DFT results

crystal & symmetry & functional & result \\
\hline
tetragonal TaRhAl$_{2}$ & P4/mmm & DFT (r2SCAN) & C11 348 GPa; C12 90.5 GPa; C13 142 GPa; C33 243 GPa; C44 136 GPa; C66 70.8 GPa \\
YAu4Zn2 & I4/mmm & DFT (r2SCAN) & C11 163 GPa; C12 126 GPa; C13 81.8 GPa; C33 216 GPa; C44 16.6 GPa; C66 23.5 GPa \\
monoclinic Ca$_{2}$ZnSi$_{2}$ & C2/m & DFT (r2SCAN) & C46 -9.8 GPa \\
triclinic Pb$_{2}$AuI$_{7}$ & P$\bar{1}$ & r2SCAN+rVV10 & C24 -0.1 GPa; C25 -3.0 GPa; C26 0.1 GPa; C34 1.9 GPa; C35 -2.8 GPa; C36 0.2 GPa \\
orthorhombic YCo$_{2}$CP & Cmcm & DFT (r2SCAN) & C44 72.8 GPa; C55 112 GPa; C66 102 GPa \\
rhombohedral Au$_{6}$Zn$_{8}$Sn & R$\bar{3}$ & DFT (r2SCAN) & C11 138 GPa; C12 91.4 GPa; C13 82.6 GPa; C33 151 GPa; C44 22.4 GPa; C14 -0.4 GPa \\
orthorhombic DyCoSn & Pnma & DFT (r2SCAN) & C11 131 GPa; C12 44.0 GPa; C13 52.4 GPa; C22 171 GPa; C23 54.8 GPa; C33 110 GPa \\
vistepite (Mn$_{4}$SnH$_{2}$Si$_{4}$B$_{2}$O$_{18}$) & - & r2SCAN+U & C45 -1.4 GPa; C46 2.1 GPa; C56 0.9 GPa \\